DFT results

monoclinic CsSO₃Cl (P2₁/c, No. 14) was studied in r2SCAN, where its m_e* equals 3.10 m₀.
Within r2SCAN with HSE06 band edges, Er on Sr's site in SrMgZnF6 (P-31c) (in the growth that favours it most) is found to have a ΔH_f (E_F = E_VBM + E_g/2) of 0.10 eV.